Formula; Symmetry; Method; Result
triclinic C₁₆H₂₀CaO₁₂P₂; P1̄; r²SCAN+rVV10; "mean vibrational wavenumber of the Ca sublattice 225 cm-1; mean vibrational wavenumber of the H sublattice 1661 cm-1; mean vibrational wavenumber of the C sublattice 871 cm-1; mean vibrational wavenumber of the P sublattice 603 cm-1; mean vibrational wavenumber of the O sublattice 475 cm-1"
tetragonal HfSiSe (hafnium silicon selenide); P4/nmm; DFT-r2SCAN; mean interband ε″ (800–2500 nm) 16